DFT results

Compound & Space group & Theory & Remark & Result \\
\hline
NaSn$_{2}$As$_{2}$ (sodium tin arsenide) & R$\bar{3}$m, rhombohedral & r2SCAN & - & unit cell volume (hexagonal axes) 389.4 Å³; number of atoms in the cell 15 \\
Zr$_{2}$MnIr$_{2}$ZnAl$_{2}$ & Fmm2, orthorhombic & GAM & - & unit cell volume (64 atoms) 998.1 Å³ \\
C6H7NO3 & P21/m & r2SCAN+rVV10 & - & unit cell volume (Z = 2) 302.4 Å³ \\
SrCu3S2O2 & Amm2 & WC & doubtful: it relaxed to a cell whose proportions differ from the given one's by over 8% & unit cell volume (Z = 2) 270.3 Å³; volume per atom 16.89 Å³ \\
Ga$_{2}$MoO$_{6}$ (gallium molybdenum oxide) & P2$_{1}$/c, monoclinic & r2SCAN+rVV10 & - & unit cell volume 398.5 Å³; number of formula units Z 4; volume per atom 11.07 Å³ \\
RuCoNiSi$_{6}$ (ruthenium cobalt nickel silicide) & P3m1, trigonal & PW91 & - & unit cell volume 124.8 Å³; number of formula units Z 1 \\
YTaO4 & I-4m2 & MACE-MPA-0 (machine-learned potential) & - & unit cell volume (12 atoms) 182.0 Å³ \\
InAl2P3 & P3m1 & PBE & - & unit cell volume 137.6 Å³; number of formula units Z 1; volume per atom 22.93 Å³ \\
Pt$_{2}$NiZn intermetallic & C2/m, monoclinic & LDA & - & unit cell volume 106.2 Å³; number of formula units Z 2; volume per atom 13.27 Å³ \\
K6HBr5 & C2/m & r2SCAN+rVV10 & - & unit cell volume (Z = 2) 799.0 Å³; volume per atom 33.29 Å³ \\
NaCd3O4 & Cmmm & r2SCAN & - & unit cell volume (16 atoms) 203.5 Å³ \\
Mg$_{4}$SnSiO$_{8}$ & P3m1, trigonal & r2SCAN & - & unit cell volume 157.0 Å³; number of formula units Z 1; volume per atom 11.21 Å³ \\
NaIrP$_{2}$O$_{7}$ & P$\bar{3}$1c, trigonal & r2SCAN & - & unit cell volume (Z = 2) 274.1 Å³ \\
Ta$_{5}$Ru$_{3}$ intermetallic & Cmmm, orthorhombic & r2SCAN & - & unit cell volume 258.2 Å³; number of formula units Z 2 \\
Ta2MnPt9 & P4/mmm & BEEF-vdW & - & unit cell volume (Z = 1) 192.1 Å³; volume per atom 16.01 Å³ \\
CoIn$_{6}$Sn$_{2}$ intermetallic & P$\bar{6}$2m, hexagonal & r2SCAN & - & unit cell volume (9 atoms) 214.8 Å³ \\
IrO2 & I4/m & r2SCAN & - & unit cell volume 319.9 Å³; number of formula units Z 8; volume per atom 13.33 Å³ \\
LaCd intermetallic & Cmcm, orthorhombic & PBEsol & - & unit cell volume (8 atoms) 225.4 Å³ \\
W$_{3}$MoN$_{6}$ (tungsten molybdenum nitride) & P6$_{3}$/mcm, hexagonal & PBEsol & - & unit cell volume 212.6 Å³; number of atoms in the cell 20 \\
Sc2TiS4 & Cmmm & HSE12s & - & unit cell volume (14 atoms) 265.6 Å³; volume per atom 18.97 Å³ \\
InGa2P3 & I-4m2 & PET-OMat-S (machine-learned potential) & - & unit cell volume 271.7 Å³; number of atoms in the cell 12; volume per atom 22.64 Å³ \\
LaScGeH & I4/mmm, tetragonal & r2SCAN & - & unit cell volume 319.2 Å³; number of atoms in the cell 16; volume per atom 19.95 Å³ \\
BiCu16Hg8Si7Te31I & Cm & HSEsol & - & unit cell volume 3546 Å³; number of atoms in the cell 128 \\
In5AlP4Bi2 & P3m1 & r2SCAN & - & unit cell volume (12 atoms) 343.0 Å³; volume per atom 28.59 Å³ \\
tetragonal perovskite lead titanium oxide & - & PBEsol & - & unit cell volume (Z = 1) 62.95 Å³; volume per atom 12.59 Å³ \\
HfW$_{2}$N (hafnium tungsten nitride) & P4/nmm, tetragonal & HSEsol & - & unit cell volume (8 atoms) 108.6 Å³; volume per atom 13.57 Å³ \\
TiNbN2 & P4/mmm & LDA & - & unit cell volume (Z = 3) 119.1 Å³ \\
PbGe$_{5}$SiC & Pmm2, orthorhombic & PBEsol & - & unit cell volume 167.2 Å³; number of atoms in the cell 8 \\
TlCuO & Cmcm & r2SCAN+U & - & unit cell volume (12 atoms) 283.3 Å³; volume per atom 23.61 Å³ \\
BaLa$_{2}$In$_{2}$S$_{7}$ (barium lanthanum indium sulfide) & Pbam, orthorhombic & RPBE & - & unit cell volume (Z = 2) 626.6 Å³ \\
NbPtCuAl intermetallic & F$\bar{4}$3m, cubic & LDA & - & unit cell volume (16 atoms) 231.2 Å³ \\
Y$_{4}$CuAg$_{3}$Se$_{8}$ (yttrium copper silver selenide) & P3m1, trigonal & HSE06 & - & unit cell volume 411.1 Å³; number of atoms in the cell 16 \\